{"compound": "Rh₄SnAs₃", "space_group": "Imm2, #44", "method": "r²SCAN", "permittivity at 633 nm (ε1)": 4.9, "permittivity at 633 nm (ε2)": 19}
{"compound": "Ba2AsP", "space_group": "Cm", "system": "at 300 K", "method": "r²SCAN+rVV10", "cubic forces at classical thermal displacements percent of harmonic": 21, "four phonon percent of heat carrying phonons scattering": 7, "tunnelling percent of conductivity": 2}
{"compound": "C₆H₆CuN₂O₄", "space_group": "C2/c, #15", "method": "r²SCAN+rVV10", "bulk modulus [GPa]": 32}
{"compound": "α-B₆O", "system": "P = 6 GPa", "method": "r²SCAN", "change in volume [%]": -2.431}
{"compound": "Cs₂ZrI₄Cl₂", "space_group": "C2/m, #12", "method": "r²SCAN+rVV10", "electron mass (along b) [m_e]": 0.73, "electron mass (at 14° from [10−1]) [m_e]": 16}
{"compound": "BaSr₂CaPd", "space_group": "P4/mmm, #123", "method": "r²SCAN", "field gradient's asymmetry (Ca)": 0.00, "quadrupole coupling size (Ca) [MHz]": 3.72, "highest NQR line (Ca) [MHz]": 0.797}
{"compound": "C20H24CuN18O8", "space_group": "P-1", "method": "HSE06", "sizes of the largest moments within atomic spheres (Cu) [μB]": 0.76}
{"compound": "Li3BaCuTe3", "space_group": "Pmm2", "method": "AFQMC on cohesion (against r²SCAN+rVV10)", "correction by AFQMC to the cohesive energy [eV per atom]": -0.13}